Simulation summary

Ti5Ru6Zn [Immm] by r2SCAN meta-GGA => compression modulus 226 GPa
Hf2ZrBi [P21/m] by r2SCAN meta-GGA => cell volume per atom 23.5 Å^3/atom
YTi2Al4 (100) surface [I4/mmm], 2 Al termination above YTi2 by r2SCAN meta-GGA => surface formation energy 1.81 J m⁻²
In5P4Sb [I-4] by r2SCAN meta-GGA => D_calc 4.967 g/cm^3, ⟨d_NN⟩ 2.585 Å, a-axis length 9.530 Å, unit-cell edge length c 6.036 Å, average nearest-neighbor distance at the 4-coordinate P site 2.571 Å
NaY(BH4)4 [Cmcm], free carriers (electrons) by r²SCAN with spin–orbit coupling => maximum power factor divided by relaxation time at 300 K 6.7 ×10¹⁰ W/(m K² s), maximum power factor divided by relaxation time at 600 K 16 ×10¹⁰ W/(m K² s), maximum power factor divided by relaxation time at 900 K 23 ×10¹⁰ W/(m K² s)
SrAg2In2 [C2/m] by r2SCAN meta-GGA => imaginary part of the interband dielectric function at 3 eV 8.0, imaginary part of the interband dielectric function at 5 eV 4.4
K3Sc3HfTe8 [R-3m] by r²SCAN+rVV10 => cell volume per atom 33.4 Å^3/atom
Sr2PbZrO6 [P21/c] by r2SCAN meta-GGA => electron effective mass at 8° from c* 0.45 m_0, m_e* along b 0.50 m_0, m_e* (8° from [100]) 0.56 m_0
zinc-blende InAs by HSE06+D3 => magnetization M 0.00 μ_B/atom
SnSiAs2 [P3m1] by r²SCAN+rVV10 => compression modulus 30 GPa
FrCu3S2 [P-3m1] by r2SCAN meta-GGA => calculated largest energy gap near the Fermi level 1.808 eV, calculated highest occupied to lowest unoccupied eigenvalue gap 1.808 eV
LiTl2CuTe2 [Ibam] by HSE06 hybrid DFT => calculated minimum direct band gap 1.00 eV, calculated fundamental gap including spin–orbit effects 0.78 eV, calculated minimum direct band gap with spin-orbit coupling 0.86 eV
GaHf5S8 [C2/m] by r2SCAN meta-GGA => ρλ along the worst axis 80.2 ×10⁻¹⁶ Ω m²
CaZn2TcN4 [Pmn21] by r2SCAN meta-GGA => m_e* along b 2.5 m_0, electron m* (∥ c) 2.8 m_0, electron mass parallel to the a-axis 15 m_0
BaPdZrSe3 [P21/m] by HSE06 hybrid DFT => calculated minimum direct band gap 0.35 eV, calculated fundamental gap including spin–orbit effects 0.20 eV, calculated minimum direct band gap with spin-orbit coupling 0.35 eV
GaS [C2/m] by r²SCAN+rVV10 => C11 39.3 GPa, C12 22.7 GPa, C13 18.9 GPa, C22 119 GPa, C23 15.1 GPa, C33 87.2 GPa
Rb2TlIrO4 [I-4m2] by r2SCAN meta-GGA => Rb 4p PDOS per atom integrated over occupied states 5.9, centroid of the occupied Rb 4p PDOS (E_VBM = 0) -10.39 eV, Tl 6s PDOS per atom integrated over occupied states 1.8, centroid of the occupied Tl 6s PDOS (E_VBM = 0) -4.36 eV, Tl 6p PDOS per atom integrated over occupied states 0.6, centroid of the occupied Tl 6p PDOS (E_VBM = 0) -3.32 eV
Sn4TeSeS6 [R3m] by PBEsol+D3(BJ) => compression modulus 44 GPa
WNbSi4C6 [P3m1] by vdW-DF2 (remark: doubtful: it includes the strain energy of another functional's geometry) => formation energy from the elements 0.05 eV/atom
ZnSnF6 [R-3], free carriers (electrons) by r²SCAN with spin–orbit coupling => Seebeck coefficient at 300 K and a carrier concentration of 1e+18 cm⁻³ -415 uV/K, Seebeck coefficient at 300 K and a carrier concentration of 1e+19 cm⁻³ -223 uV/K, Seebeck coefficient at 300 K and a carrier concentration of 1e+20 cm⁻³ -74 uV/K
CrZr3S6 [R-3] by r2SCAN meta-GGA (remark: metallic, and in good metals electrons carry most of the heat) => K/μ 1.34, compressional wave velocity 5.22 km s⁻¹, shear wave velocity 3.19 km s⁻¹, average sound velocity 3.52 km s⁻¹, T_Debye 383 K, minimal lattice thermal conductivity (k_min) 0.86 W/(m K)
Nb2Pd8Pt [C2/m] by r2SCAN meta-GGA => zz component of the Nb electric-field-gradient tensor in its principal axis system -0.79 ×10²¹ V/m², EFG asymmetry parameter η at the Nb site 0.47, absolute value of the nuclear quadrupole coupling constant of niobium 6.12 MHz, position of the highest-frequency peak in the niobium NQR spectrum 1.00 MHz
Lu2HfN2S2 [I4/mmm] by HSE06 hybrid DFT => calculated E_g 1.77 eV
PbSbF7 [P-1] by r2SCAN meta-GGA => D_calc 6.06 g/cm^3, E_compound − E_competing phases -27 meV per atom, cohesive energy of the solid 3.85 eV/atom